YH2S2I (space group P2_1/m)
functional: r2SCAN+D4
unit cell volume: 249.8 Å³
number of formula units Z: 2

Y6BiO12 (space group R-3)
functional: r2SCAN+SOC
unit cell volume (hexagonal axes, 57 atoms): 794.2 Å³
volume per atom: 13.93 Å³

FePt9Zn2 (space group P4/mmm)
functional: r²SCAN
unit cell volume: 176.6 Å³
number of atoms in the cell: 12
volume per atom: 14.72 Å³

Cs2PbCl4Br2 (space group I4/mmm)
functional: r²SCAN
unit cell volume: 619.3 Å³
number of atoms in the cell: 18

Eu3GeO (space group Imma)
functional: r²SCAN
unit cell volume: 474.0 Å³
number of atoms in the cell: 20

Ca3Be6(B3O10)(BO3)2F (space group P63/m)
functional: r²SCAN
unit cell volume (62 atoms): 538.8 Å³

ReSTe (space group F-43m)
functional: SevenNet-0 (machine-learned potential)
unit cell volume (Z = 16): 1095 Å³
volume per atom: 22.81 Å³

SrPbWMoO8 (space group I-4)
functional: BEEF-vdW
unit cell volume (24 atoms): 377.4 Å³

VRuRhZn (space group F-43m)
functional: r²SCAN
unit cell volume (Z = 4): 211.8 Å³
volume per atom: 13.24 Å³

BaPtAl (space group P4/nmm)
functional: r²SCAN
unit cell volume: 174.8 Å³
number of atoms in the cell: 6

rock salt GaAs
functional: GFN1-xTB (tight binding)
unit cell volume (Z = 4): 157.3 Å³

CoIn2Sn (space group Cmcm)
functional: r²SCAN
unit cell volume (16 atoms): 350.4 Å³
volume per atom: 21.90 Å³